Calculated properties

* Ba₂GeO₄ in Fddd, orthorhombic: SevenNet-l3i5 (machine-learned potential) formation energy -2.4 eV atom⁻¹
* CaSnO3 in R-3: DFT-r2SCAN formation energy -2.5 eV atom⁻¹
* C₁₄H₈Cl₅O₃PS in P1̄, triclinic: r²SCAN+rVV10 formation energy -0.3 eV atom⁻¹
* Pb₂AsAt in R3̄m, rhombohedral: r²SCAN+rVV10 formation energy -0.3 eV atom⁻¹
* ScZrPS₆ in C2/c, monoclinic: r²SCAN+rVV10 formation energy -1.3 eV atom⁻¹
* Y₅BiTe₅ in C2/m, monoclinic: r²SCAN+rVV10 formation energy -1.6 eV atom⁻¹
* TiMo₅ in C2/m, monoclinic: DFT-r2SCAN formation energy -0.1 eV atom⁻¹
* ZnIn3Sn in P21/c: DFT-r2SCAN formation energy 0.1 eV atom⁻¹
* Mg4SSe2Te in R3m: DFT (LDA) formation energy -1.2 eV atom⁻¹
* LaMgAg₂In₂ in P3̄m1, trigonal: r²SCAN+SOC formation energy -0.4 eV atom⁻¹
* YPuCl6 in C2: r²SCAN+rVV10 formation energy -2.5 eV atom⁻¹
* LaSbO₄ in I4₁/a, tetragonal: r²SCAN+D3(BJ)-ATM formation energy -2.6 eV atom⁻¹
* Hg4STeSe2 in Cm: DFT-PBEsol formation energy -0.2 eV atom⁻¹
* UPt4Ge12 in Im-3: DFT-r2SCAN formation energy -0.3 eV atom⁻¹
* NaLiPaI6 in P-31c: r²SCAN+rVV10 formation energy -1.3 eV atom⁻¹
* AgNiSbS3 in P212121: DFT-r2SCAN formation energy -0.3 eV atom⁻¹